Simulation summary

AgPdRhF6 (P4_2nm) was studied in r2SCAN, where its calculated minimum direct band gap equals 0.65 eV.
Within r2SCAN, TaVNiIr (Pmmm) is found to have a Drude plasma frequency of 4.69 eV, an RMS Fermi velocity of 4.58 ×10⁵ m/s, a product of resistivity and mean free path of 10.9 ×10⁻¹⁶ Ω m², a lowest Drude plasma frequency of 4.46 eV, a largest principal value of ωp of 4.97 eV and a resistivity–mean free path product along the best axis of 9.99 ×10⁻¹⁶ Ω m².
Within r²SCAN+rVV10, C12H10MgO5S (021) (C2/c) (outermost layer 2 H, subsurface half a layer of H2O2 and C2HO, from the bulk band edges) is found to have a surface electron affinity (EA) of 2.43 eV.
Within vdW-DF-C09, NiAgB2F8 (P-3m1) is found to have a magnetization M of 0.10 μB per atom.
La2SnO (100) (P4/nmm) (9.4 Å film) was studied in r2SCAN, where its surface formation energy equals 0.98 J/m^2.
ZrRuFeGe (F-43m) was studied in SevenNet-0 (machine-learned potential), where its lowest q = 0 optical phonon frequency ν_opt (minus sign if imaginary) equals 77.46 cm^-1.
Pd6BBi2 (Fm-3m) was studied in r2SCAN, where its DOS(EF) (with SOC) equals 0.40 per eV per atom.
CaAu2Al3 (C2/m) was studied in r2SCAN, where its spectral width of the indefinite-permittivity range equals 0.00 eV and its mean ε2 over 800–2500 nm (interband only, no Drude term) equals 48.
AcCoTcO6 (P312) was studied in r²SCAN+U, where its closest Co–O contact distance equals 1.89 Å, its closest Tc–O contact distance equals 1.91 Å and its closest Ac–O contact distance equals 2.53 Å.
Ca2AlSbO6 (P2_1/c) (at 600 K) was studied in r2SCAN, where its a-axis lattice thermal conductivity equals 4.0 W/mK, its b-axis lattice thermal conductivity equals 3.9 W/mK and its lattice thermal conductivity along [001] equals 4.1 W/mK.
V2NiPt3 (Cmmm) was studied in r2SCAN, where its DOS(EF) equals 0.92 per eV per atom.
Electron carriers in MgHfN2 (Pnma) was studied in HSE06 + spin-orbit coupling, where its thermopower S with 1e+18 carriers/cm³ at 900 K equals -622 μV/K, its thermopower S with 1e+19 carriers/cm³ at 900 K equals -424 μV/K, its thermopower S with 1e+20 carriers/cm³ at 900 K equals -232 μV/K and its thermopower S with 1e+21 carriers/cm³ at 900 K equals -83 μV/K.
F on O's site in AgInW2O8 (P2/c) (site 4g at 0.37 0.4 0.45) was studied in r²SCAN with HSE06 band edges (remark: further charges may be stable), where its no-phonon line energy for hole trapping by the defect in charge state 0 equals 2.67 eV, its reorganization energy for hole capture by the q = 0 defect equals 0.68 eV, its avg. phonon energy (h⁺ capture at q = 0) equals 77 meV, its lower bound on the Huang–Rhys factor S for hole capture in charge state 0 equals 8.9, its crossing-point barrier for nonradiative multiphonon hole capture by the center in charge state 0 equals 1.44 eV and its emission maximum assuming radiative hole capture by a center of charge 0 equals 1.99 eV.
Within r2SCAN, BaCu2TiTe3Se (P1) is found to have a calculated band gap of 0.91 eV.
CaV2O6 (C2/c) (at 300 K) was studied in r2SCAN, where its median group velocity vg of the heat carriers in the direction of maximum thermal conductivity equals 2.4 km s⁻¹.
Sc4Pd2Al (R-3m) was studied in r2SCAN, where its shear elastic modulus equals 23.6 GPa, its Young's modulus (Y) equals 64.9 GPa, its negative ratio of transverse to axial strain equals 0.38, its density ρ equals 4.98 g cm⁻³, its inverse volume compressibility equals 86.7 GPa and its universal anisotropy index (5G_V/GR + KV/KR − 6) equals 2.2.
InAl(BO3)2 (R-3) was studied in HSE06, where its calculated minimum direct band gap equals 6.06 eV and its calculated band gap with SOC equals 6.01 eV.
Within HSE06, RbSrSb (P4/nmm) (on the lattice of RbSrAs) is found to have a calculated band gap of 2.20 eV.
FrBrCl (C2/m) (at 2 GPa) was studied in r2SCAN, where its a-axis lattice constant equals 21.41 Å, its lattice parameter b equals 4.677 Å, its unit cell dimension c equals 4.677 Å, its density ρ equals 4.918 g cm⁻³, its mean nearest-neighbor separation equals 2.871 Å and its min. Cl–1NN distance equals 2.787 Å.
Within r2SCAN, SrAg3In9 (C2/m) is found to have a DOS(EF) of 0.38 per eV per atom.
Within r2SCAN, BaNiPdGe2 (I-4m2) is found to have a CIELAB lightness of 72, a CIELAB a* of 9, a yellowness (b*) of 2 and a C* of 9.
TaNbV2O6 (R3) was studied in r²SCAN+U, where its energy above hull (E_hull) equals 92 meV atom⁻¹, its density ρ equals 6.93 g cm⁻³ and its formation energy with SOC equals -2.587 eV/atom.
Within r2SCAN, Ca2FeReO6 (10-1) (P2_1/c) (outermost layer half a layer of O, subsurface half a layer of O, O, Ca2FeRe, O, 2 O, 2 O and O) is found to have an outward displacement of the outermost O atoms relative to the slab centre of -0.07 Å.
Within PBEsol, Se_P (4-fold site) in Ca2Pt7GaP3 (F222) (1 in 12) (remark: doubtful: it relaxed to a cell whose proportions differ from the given one's by over 8%) is found to have a density of electronic states g(E) within roughly 0.4 eV on either side of the Fermi level of 0.321 states/eV per atom.
C6H4CrErNO6 (P2_12_12_1) was studied in r²SCAN+rVV10, where its main component Vzz of the EFG tensor at N equals -8.13 ×10²¹ V/m², its EFG asymmetry (N) equals 0.26, its modulus of the nitrogen nuclear quadrupole coupling e²Qq/h equals 4.02 MHz, its highest N NQR frequency equals 3.27 MHz, its main component Vzz of the EFG tensor at Cr equals 3.73 ×10²¹ V/m² and its EFG asymmetry (Cr) equals 0.57.
Within r²SCAN+rVV10, kagome metal CsTi3Bi5 is found to have an interband contribution to ε2 at 3 eV of 10 and an interband contribution to ε2 at 5 eV of 8.2.
Within PET-OMAD-S (machine-learned potential), KTlPb2Br6 (R3) is found to have an elastic stiffness constant C44 of 7.51 GPa, a νH of 0.377, a longitudinal wave speed cL in a polycrystal of 2.271 km s⁻¹, a transverse elastic wave velocity in the polycrystal of 1.010 km s⁻¹ and a Debye temperature (elastic) of 101.6 K.
KAg2CrCl6 (R3) was studied in HSE06, where its largest sphere-integrated Cr moment magnitude equals 2.78 μB.
NiV3O8 (P1) (at 300 K) was studied in r²SCAN+U, where its median mean free path of heat-carrying phonons equals 31 nm, its median phonon group velocity (heat-carrying modes) equals 3.6 km s⁻¹ and its median heat-carrier lifetime equals 6.5 ps.
Within DD-r²SCANH with spin-orbit coupling, K2SbO2(PO4) (Pnma) is found to have an excess of the smallest direct bandgap over the fundamental bandgap at the DD-r2SCANH level of 0.00 eV.
Within r²SCAN+U+rVV10, Cu2PuCl6 (P2_1/c) is found to have a mean Bader basin volume V_Bader of Cu of 14.4 Å³, a mean Bader basin volume V_Bader of Pu of 18.1 Å³ and a mean Bader basin volume V_Bader of Cl of 28.1 Å³.
Rb3Mn2Br7 (I4/mmm) was studied in r²SCAN+U+rVV10, where its bandgap pressure coefficient αP equals 93.9 meV/GPa, its calculated bandgap volume deformation potential αV equals -2.25 eV, its calculated hydrostatic deformation potential of the lowest direct gap (dE/d ln V) equals -3.45 eV, its slope of ln(magnetic moment) vs. ln(volume) equals 0.09 and its inverse volume compressibility equals 24.0 GPa.